DFT results

When tetragonal Fe-Zn-Al compound Fe₉ZnAl₁₇ [I4mm, No. 107] is calculated with r2SCAN, the unit-cell volume is 684.7 Å³, the number of atoms in the cell is 54 and the volume per atom is 12.68 Å³. We ran PBEsol on monoclinic Ga₅AlPN₂As₃ [Pm, No. 6] and found that its volume of the conventional unit cell (Z = 1) is 216.2 Å³. When orthorhombic Mo-Cu compound MoCu₃ [Pmmn, No. 59] is calculated with r2SCAN, the cell volume V is 100.9 Å³ and the number of atoms in the cell is 8. We ran r2SCAN on tetragonal scandium zirconium germanide (ScZrGe) [P4/nmm, No. 129] and found that its cell volume is 125.1 Å³ and its number of formula units Z is 2. When B2 NiAl is calculated with MEAM (force field), the volume of the conventional unit cell (Z = 1) is 23.81 Å³ and the volume per atom is 11.91 Å³. When monoclinic thulium scandium telluride (Tm₃ScTe₆) [C2/m, No. 12] is calculated with r2SCAN, the cell volume (Z = 2) is 651.6 Å³. When cubic Hf-Ni-Be compound Hf₆Ni₈Be₁₅ [Fm3̄m, No. 225] is calculated with r2SCAN, the unit cell volume (116 atoms) is 1304 Å³ and the volume per atom is 11.24 Å³. We ran PBEsol on monoclinic lithium copper tin telluride (LiCuSnTe₃) [P2₁/m, No. 11] and found that its cell volume is 312.7 Å³ and its number of atoms in the cell is 12. We ran r2SCAN on TiPtGa [P63/mmc] and found that its cell volume V (Z = 2) is 91.62 Å³. When CoAl2 [Fm-3m] is calculated with vdW-DF-C09, the volume of the conventional unit cell is 178.9 Å³ and the number of formula units Z is 4. When A15 Ti₃Au is calculated with LDA, the cell volume V (Z = 2) is 124.2 Å³ and the volume per atom is 15.52 Å³. When orthorhombic Mg-La-Y-Ag compound Mg₃La₂YAg₃ [Amm2, No. 38] is calculated with PBEsol, the unit cell volume (18 atoms) is 438.3 Å³. We ran r2SCAN on monoclinic V-Cu-Al compound V₂CuAl [P2₁/m, No. 11] and found that its unit cell volume is 105.4 Å³ and its number of formula units Z is 2. We ran r2SCAN on LaPt3Al2 [P6/mmm] and found that its volume of the unit cell (6 atoms) is 108.9 Å³ and its volume per atom is 18.16 Å³. We ran r2SCAN on Ca3(O3)(SeO3)3 [P1] and found that its volume of the unit cell is 278.1 Å³ and its number of atoms in the cell is 18. We ran r2SCAN+rVV10 on trigonal lanthanum copper zinc arsenide (LaCuZnAs₂) [P3m1, No. 156] and found that its unit cell volume (Z = 1) is 104.4 Å³ and its volume per atom is 20.88 Å³. When Y2Fe2Ni15 [R-3m] is calculated with r2SCAN, the cell volume (hexagonal axes, Z = 3) is 706.8 Å³ and the volume per atom is 12.40 Å³. We ran rVV10 on hexagonal AlBN₂ [P6̄m2, No. 187] and found that its volume of the conventional unit cell is 47.44 Å³ and its number of atoms in the cell is 4. When Ni8GaSn8O3(BO3)15 [R3] is calculated with r2SCAN+U, the unit cell volume (hexagonal axes, 240 atoms) is 2294 Å³ and the volume per atom is 9.560 Å³. When monoclinic Co-Ga-Al compound CoGaAl₂ [Cm, No. 8] is calculated with r2SCAN, the cell volume (32 atoms) is 456.6 Å³. We ran r2SCAN+U on monoclinic zinc iron oxide (Zn₆Fe₂₃O₄₀) [Cm, No. 8] and found that its volume of the unit cell (Z = 2) is 1510 Å³ and its volume per atom is 10.94 Å³. When SnSiO4 [Pmma] is calculated with r2SCAN, the cell volume is 265.1 Å³, the number of formula units Z is 2 and the volume per atom is 22.09 Å³. We ran r2SCAN+rVV10 on InCu7O4 [P2/m] and found that its unit cell volume (Z = 1) is 167.3 Å³. When ZrSiC2 [P3m1] is calculated with r2SCAN, the unit-cell volume (4 atoms) is 53.47 Å³.